First-principles data

| crystal | symmetry | functional | volume-specific absorption cross-section σ_abs/V of a small sphere in H₂O (400–700 nm) [μm²/μm³] | volume-specific absorption cross-section σ_abs/V of a small sphere in H₂O (700–1350 nm) [μm²/μm³] |
|---|---|---|---|---|
| TbPdAl | Pnma | r2SCAN | 20 | 4.5 |
| Mg3ZnAl3Ge2 (magnesium zinc aluminum germanide) | P-62m | r2SCAN | 7.0 | 3.5 |
| Cu2MnCr3O8 | R-3m | r2SCAN+U | 7.6 | 5.6 |
| Ta2VMo intermetallic | P4/mmm | r2SCAN | 12 | 4.2 |
| ScPtCu2 intermetallic | Pmmn | r2SCAN | 13 | 7.4 |
| MgZr2Ga9 intermetallic | P4/mmm | r2SCAN | 9.5 | 3.2 |
| Ba2SrSbO6 | Fm-3m | r2SCAN | 0.55 | 4.9 |
| Pd5AuP (palladium gold phosphide) | P4/mmm | r2SCAN | 17 | 4.9 |
| Rh5CuIn4 | P4/mmm | r2SCAN | 19 | 5.9 |
| Y5Ru2Bi | I4/mcm | r2SCAN | 15 | 5.5 |
| NbSb2 | I4/mcm | r2SCAN | 8.8 | 5.7 |
| YNi4Cu intermetallic | P-6m2 | r2SCAN | 17 | 4.1 |
| Ca3Mg7In4 | C2/m | r2SCAN | 17 | 4.3 |
| BaAgZn3 intermetallic | Fmm2 | r2SCAN | 21 | 4.0 |
| Zr4CoAg intermetallic | P4/mcc | r2SCAN | 16 | 4.2 |
| V2MnCo3Ga2 intermetallic | Pn-3m | r2SCAN | 7.7 | 3.5 |
| Au4Zn3Al | I4/mmm | r2SCAN | 11 | 3.0 |
| Hf3Ag2 intermetallic | I4/mmm | r2SCAN | 15 | 6.0 |
| Pt3Cu4Au intermetallic | I4/mmm | r2SCAN | 18 | 4.3 |
| YAu3Zn9 intermetallic | C2/m | r2SCAN | 19 | 2.8 |
| YZr6Sn4 intermetallic | R-3m | r2SCAN | 16 | 6.7 |
| PdZn2Al | P63/mmc | r2SCAN | 14 | 6.4 |
| Zr2Ni3Ge (zirconium nickel germanide) | P6_3/mmc | r2SCAN | 13 | 4.3 |
| FeB2 (iron diboride) | P6_3/mmc | r2SCAN | 9.9 | 4.9 |